Calculated properties

| Crystal | Space group | Method | Result |
|---|---|---|---|
| ScGe2TaO8 | I-4 | SevenNet-l3i5+D3(BJ) (machine-learned potential) | volume of the unit cell 243.5 Å³; number of formula units Z 2; volume per atom 10.14 Å³ |
| Nb8Ge | Fmmm | r2SCAN meta-GGA | volume of the unit cell 636.8 Å³; number of formula units Z 4 |
| Be6S5O | P31m | r2SCAN meta-GGA | volume of the unit cell 155.3 Å³; number of formula units Z 1 |
| Laves phase CsBi2 | Fd-3m | r2SCAN meta-GGA | volume of the unit cell (24 atoms) 937.0 Å³; volume per atom 39.04 Å³ |
| ZnHg2TeSe2 | Cmc2_1 | MACE-MPA-0 (machine-learned potential) | volume of the unit cell 725.9 Å³; number of formula units Z 4; volume per atom 30.25 Å³ |
| MoIr3 | P63/mmc | r2SCAN meta-GGA | volume of the unit cell (Z = 2) 115.0 Å³; volume per atom 14.38 Å³ |
| Zn2GaSe3Cl | P1 | DFT-LDA | volume of the unit cell (Z = 4) 637.3 Å³ |
| Ca2MgCdZr2Ti2O12 | P42 | r2SCAN meta-GGA | volume of the unit cell 466.4 Å³; number of formula units Z 2 |
| AlB3N3As | R3m | optB88-vdW | volume of the unit cell (hexagonal axes, Z = 3) 221.2 Å³ |
| PtTe2 | P6_3mc | rev-vdW-DF2 | volume of the unit cell 157.4 Å³; number of atoms in the cell 6 |
| ScAu2Zn2Ga | P-3m1 | PET-OMAD-S (machine-learned potential) | volume of the unit cell (Z = 1) 99.46 Å³ |
| InGaPAs | Cm | DFT (PBEsol) | volume of the unit cell 192.4 Å³; number of formula units Z 2 |
| Mg5ZnO6 | Cmmm | PET-OMat-S (machine-learned potential) | volume of the unit cell (24 atoms) 233.7 Å³ |
| YNi2B2C | I4/mmm | DFT (PBEsol) | volume of the unit cell (Z = 2) 126.6 Å³ |
| VPt6Sb | P4/mmm | r2SCAN meta-GGA | volume of the unit cell 126.1 Å³; number of formula units Z 1 |
| WAgGa | P4/nmm | r2SCAN meta-GGA | volume of the unit cell (6 atoms) 96.85 Å³ |
| NaTi2Cl6 | P-31m | r2SCAN meta-GGA | volume of the unit cell (Z = 1) 212.1 Å³; volume per atom 23.57 Å³ |
| K2GaCoO4 | Pm | DFT (PBEsol) | volume of the unit cell (Z = 1) 139.4 Å³; volume per atom 17.43 Å³ |
| Cr2F5 | C2/c | r²SCAN+U | volume of the unit cell 358.4 Å³; number of atoms in the cell 28 |
| Cu3Au-type PtCu3 | - | revTPSS | volume of the unit cell (Z = 1) 49.12 Å³ |
| cubic V3Si | - | rMS-RPBEl | volume of the unit cell (Z = 2) 103.4 Å³; volume per atom 12.92 Å³ |
| CdMnSe2 | P-4m2 | r²SCAN+rVV10 | volume of the unit cell (4 atoms) 105.6 Å³ |
| MnOF | Pm | r²SCAN+U | volume of the unit cell 267.4 Å³; number of atoms in the cell 24 |
| VF2 | Pnma | r²SCAN+U | volume of the unit cell (Z = 8) 307.0 Å³ |
| Ba2ZrTiO6 | Fm-3m | DFT-LDA | volume of the unit cell 532.2 Å³; number of formula units Z 4 |
| ThHfPd6 | P63/mmc | r2SCAN meta-GGA | volume of the unit cell 274.4 Å³; number of formula units Z 2; volume per atom 17.15 Å³ |
| VCrIr3Mn3 | P-6m2 | HISS | volume of the unit cell 99.22 Å³; number of atoms in the cell 8 |
| K2CrH5 | P4/mmm | r2SCAN meta-GGA | volume of the unit cell (Z = 1) 127.3 Å³ |
| Al2O3 | P21/c | MACE-MPA-0 (machine-learned potential) | volume of the unit cell 196.6 Å³; number of atoms in the cell 20; volume per atom 9.828 Å³ |
| AgY2Ge2 | P4/mbm | DFT (PBE) | volume of the unit cell (Z = 2) 218.7 Å³ |
| Pb4Ti3VO12 | I4mm | r2SCAN meta-GGA | volume of the unit cell 533.6 Å³; number of atoms in the cell 40; volume per atom 13.34 Å³ |
| Ru4Al7In5 | Cm | PET-OMAD-S (machine-learned potential) | volume of the unit cell 604.7 Å³; number of formula units Z 2 |